r²SCAN+rVV10 with HSE06 band edges run on WN(10-10) on BiS2(10-1) (remark: this method failed a lab check: a barrier's change between two metals on one substrate) finished: Schottky barrier height for holes = 1.26 eV
HSEsol run on LaSc3C3 [R3c] (remark: without LO-TO splitting) finished: highest phonon wavenumber at q = 0 (without LO–TO splitting) = 586 cm-1